With AMSET without the carriers' screening of phonons (r²SCAN's bands fitted to HSE06's, with spin-orbit coupling), we obtain for TlSnSe3 (space group P-1) a polar optical phonon (POP) fraction of intrinsic hole scattering at 900 K of 84 %, a thermoelectric power factor (PF) anisotropy ratio, best/worst axis, with hole doping optimized for the best axis (AMSET, T = 900 K) of 2.8, a maximum p-type power factor along the best axis at 900 K from AMSET of 5.2 μW/(cm K²), an AMSET electrical conductivity at 900 K for a hole concentration of 10¹⁹ cm⁻³ of 2 S/cm and an AMSET carrier mobility at a p-type doping level of 10¹⁹ cm⁻³ and T = 900 K of 1 cm2/V·s.